Computed values

CaSnN2 (R-3m), temperature: 300; r2SCAN+rVV10; lattice thermal conductivity in its best direction at 300 K by the Boltzmann equation in r2SCAN: 19.94 W/(m K); mean lattice thermal conductivity with one isotope of each element at 300 K by the Boltzmann equation in r2SCAN: 18.62 W/(m K); share of the heat-carrying phonons' scattering that is by four-phonon collisions at 300 K by the Boltzmann equation in r2SCAN: 3.7 %; free path beyond which half of the heat is carried at 300 K by the Boltzmann equation in r2SCAN: 39.6 nm; lattice thermal conductivity along a at 300 K by the Boltzmann equation in r2SCAN: 19.94 W/(m K); lattice thermal conductivity along b at 300 K by the Boltzmann equation in r2SCAN: 19.94 W/(m K)
In5P3S3 (Cm), temperature: 300; DFT (r2SCAN); lattice thermal conductivity in its best direction at 300 K by the Boltzmann equation in r2SCAN: 10.38 W/(m K); mean lattice thermal conductivity with one isotope of each element at 300 K by the Boltzmann equation in r2SCAN: 9.59 W/(m K); share of the heat-carrying phonons' scattering that is by four-phonon collisions at 300 K by the Boltzmann equation in r2SCAN: 10.4 %; free path beyond which half of the heat is carried at 300 K by the Boltzmann equation in r2SCAN: 234.0 nm; lattice thermal conductivity along a at 300 K by the Boltzmann equation in r2SCAN: 10.15 W/(m K); lattice thermal conductivity along b at 300 K by the Boltzmann equation in r2SCAN: 8.20 W/(m K)